According to r²SCAN, YPdGe in Imm2 has an elastic constant C11 of 202 GPa, an elastic constant C12 of 54.3 GPa, an elastic constant C13 of 108 GPa, an elastic constant C22 of 150 GPa, an elastic constant C23 of 66.2 GPa and an elastic constant C33 of 191 GPa.

At the r2SCAN+U level, Ba4 Cu5 Fe1 O14 Y2 in Cmmm, #65 shows an elastic constant C11 of 276 GPa, an elastic constant C12 of 65.0 GPa, an elastic constant C13 of 125 GPa, an elastic constant C22 of 154 GPa, an elastic constant C23 of 65.9 GPa and an elastic constant C33 of 238 GPa.